When GaNaSb4 (No. 22) is calculated with r2SCAN+rVV10, the theoretical Kane energy of the transition across the least direct gap is 0.71 eV.
When elpasolite YNaCs2F6 (gap: HSE06, wavelength: 193, thickness: 500) is calculated with r2SCAN+rVV10, the theoretical Kane energy of the transition across the least direct gap is 8.31 eV.
When wurtz-kesterite ZnAg2SiS4 (gap: HSE06, wavelength: 589, thickness: 500) is calculated with r2SCAN+rVV10, the theoretical Kane energy of the transition across the least direct gap is 1.77 eV.
When InS (No. 186) is calculated with r2SCAN+rVV10, the theoretical Kane energy of the transition across the least direct gap is 2.60 eV.